CuAu-I ordered InGaAs₂ (No. 115), Si_Ga-Hᵢ, chemically ordered alloy / HSE06 (remark: Si_Ga–H_i(+2) can rearrange into a lower defect) / net spin moment (charge +2): 0 μB
Hf1 O4 Zr1 (No. 7), Sr_Hf-Hᵢ, chemically ordered alloy / HSE06 (remark: the host may rearrange around Sr_Hf–H_i(+2)) / net spin moment (charge +2): 1 μB
monoclinic ZrO₂, Al_Zr-Ga_Zr / HSE06 (remark: the host may rearrange around Al_Zr–Ga_Zr(+1)) / net spin moment (charge +1): 1 μB
c-Si, Se_Si-Clᵢ / HSE06 / net spin moment (charge +1): 0 μB / net spin moment (charge 0): 1 μB
alpha-Al2O3 (R-3c), Cl on O's site next to a vacancy of Al / HSE06 (remark: Cl_O–v_Al(+2) can rearrange into a lower defect; Cl_O–v_Al can rearrange into a lower defect; another spin is within 0.1 eV) / net spin moment (charge +2): 2 μB
wurtzite GaN (P63mc), Ge on Ga's site next to Si on Ga's site / HSE06 / net spin moment (charge +2): 0 μB
cubic GaP, Si_Ga defect / HSE06 / net spin moment (charge +1): 0 μB
beta-Ga₂O₃ (No. 12), F_O-Si_Ga / HSE06 / net spin moment (charge +2): 0 μB
cubic GaAs, Cu_Ga-Hᵢ / HSE06 / net spin moment (charge 0): 1 μB / net spin moment (charge -1): 0 μB